Simulation summary

DFT-r2SCAN gives Hf2In2C in R-3m a volume of 19.4 Å³/atom.
BEEF-vdW predicts that La2Ag2SiGa in P3m1 has a volume of 24.7 Å³/atom.
DFT-r2SCAN gives Ba2Cu(PO4)2 in C2/m a volume of 16.0 Å³/atom.
DFT-r2SCAN predicts that Ba5(BO3)3Br in C222_1 has a volume of 17.5 Å³/atom.
DFT-HSE06 gives Pt2IrCu3 in P4/mmm a volume of 13.4 Å³/atom.
DFT-r2SCAN predicts that Zr4PdAu in Cmmm has a volume of 20.6 Å³/atom.
DFT-PBEsol predicts that YScCu in I4mm has a volume of 21.5 Å³/atom.
DFT-r2SCAN gives Ta3TiRh4 in I4/mmm a volume of 15.4 Å³/atom.